Crystal  Space group  Case  Functional  Remark  Result
Co2VO7P  Cm  -  r2SCAN+U  without LO-TO splitting  maximum zone-center phonon frequency (no LO-TO splitting) 1051 cm⁻¹
cubic antiperovskite ZnNi3N  -  -  DFT-r2SCAN  -  density 8.18 g/cc; energy above the lowest-energy combination of other phases -9 meV per atom; DOS at EF 0.48 per eV per atom
CaCu5-type YFe5  P6/mmm  -  DFT-r2SCAN  -  maximum phonon frequency 335 cm⁻¹; average phonon wavenumber 178 cm⁻¹; θD (from mean phonon frequency) 341 K; maximum phonon gap 0 cm⁻¹; vibrational zero-point energy 33.0 meV per atom; cv at 298 K 0.380 J g⁻¹ K⁻¹
CaSr2P2  Ibam  calcium-site lanthanum, in the growth that favours it most  r2SCAN+rVV10 with HSE06 band edges  further charges may be stable  charge-state +1 formation energy (EF at the VB maximum) -0.13 eV
Ru2Y5O12  C2/m  at 600 K  DFT-r2SCAN  -  median mean free path (MFP) of heat-conducting phonons 31 nm; v_median of heat-carrying phonons 3.5 km s⁻¹; median lifetime of heat-carrying phonons 6.9 ps
Ni5Pt2Co  I4/mmm  +1.5% uniaxial strain along [001]  PBEsol+DMFT  -  highest long-lived on-site d-electron moment in the paramagnetic (PM) phase 1.573 μ_B; maximum instantaneous local moment of a d shell 1.855 μ_B
GaAlSe3  Cmc21  -  r2SCAN+rVV10  -  computed band-gap energy 2.16 eV
ZrSn2O6  P-31m  -  DFT-r2SCAN  -  density-of-states mass of conduction electrons 0.40 m_0; effective density of states at the conduction band edge at 300 K 6.5e+18 cm^-3; energy separation between the two lowest conduction bands 1.47 eV; effective mass (holes) 2.4 m_0; hole density-of-states effective mass 8.4 m_0; effective density of states in the valence band at 300 K 6.1e+20 cm^-3
SnPb3MgSe5  R3m  -  rev-vdW-DF2  doubtful: it includes the strain energy of another functional's geometry  formation enthalpy -0.68 eV per atom
Ta2P2SO  P-1  -  DFT-PBEsol  -  cell volume per atom 15.0 Å3/atom
SnZn3Pd4La2  P-4m2  -  DFT-r2SCAN  -  real dielectric function ε1(633 nm) -9.2; ε″(633 nm) 15
C16H12CoN2O4  Cc  -  r2SCAN+rVV10  -  elastic constant C11 15.9 GPa; elastic constant C12 17.4 GPa; elastic constant C13 21.0 GPa; elastic constant C22 28.8 GPa; elastic constant C23 30.0 GPa; elastic constant C33 85.3 GPa
TaLuRa2O6  Fm-3m  -  PBE0  -  cell volume per atom 15.2 Å3/atom
Pd3MgSr2As4  P-4m2  -  DFT-r2SCAN  -  Mg quadrupolar coupling magnitude 0.230 MHz; position of the highest-frequency peak in the magnesium NQR spectrum 0.069 MHz
Ni2ZrCaAs2  P63/mmc  -  DFT-r2SCAN  -  ħω_p 3.39 eV; rms electron group velocity at EF 4.60 ×10⁵ m/s; interconnect figure of merit ρλ 20.8 ×10⁻¹⁶ Ω m²; smallest principal plasma frequency 2.06 eV; largest intraband plasma frequency 3.89 eV; best-axis ρλ 16.5 ×10⁻¹⁶ Ω m²
Ca4CN4  Pnma  calcium-site sodium, site 4c at 0.38 0.25 0.88  r2SCAN with HSE06 band edges  further charges may be stable  (0/-) thermodynamic transition level above the valence band edge 0.83 eV; (0/-) thermodynamic transition level below the conduction band edge 1.96 eV
amorphous Si46N33H21 (at.%, 2.543 g/cc)  -  -  r2SCAN+rVV10  a learned potential made the glass  electronic dielectric constant 6.55; static dielectric constant ε0 10.5
V2Mo  Fmmm  -  PET-OMat-S (machine-learned potential)  -  bulk modulus K 199 GPa
Pd4Ca4Si3  C2/c  -  DFT-r2SCAN  -  modulus of rigidity (G) 36.9 GPa; elastic modulus (E) 95.8 GPa; Poisson's ratio (μ) 0.30; density 5.09 g/cc; incompressibility K 78.1 GPa; universal elastic anisotropy index 0.39
Ti6CN5  P-31m  -  PET-MAD-S 1.6 (machine-learned potential)  -  lowest optical phonon frequency at Γ (imaginary shown as negative) 227.4 cm⁻¹
OsRb5O6  C2/m  -  DFT-r2SCAN  -  conduction-band effective mass 3.00 m_0
SnCdCu2Te4  I-42m  Cd 3d5/2 core level  DFT-HSE06  -  binding energy with respect to the top of the valence band 402.62 eV
stannite CdAg2GeSe4  -  silver-on-cadmium antisite defect, in the growth that favours it most  r2SCAN+rVV10 with HSE06 band edges  -  charge-state 0 formation energy (EF at the VB maximum) 0.60 eV; charge-state -1 formation energy (EF at the VB maximum) 0.65 eV
ScZnAg2F7  Imm2  -  DFT-HSE06  -  computed lowest direct bandgap 4.06 eV; computed Eg^SOC 3.91 eV